We ran r2SCAN meta-GGA on Ca2Cu6P5 in I4/mmm and found that its copper 3d occupation number per atom is 9.7, its normalized first moment of the occupied Cu 3d projected density of states about EF is -3.69 eV, its phosphorus 3p occupation number per atom is 4.3 and its normalized first moment of the occupied P 3p projected density of states about EF is -4.69 eV.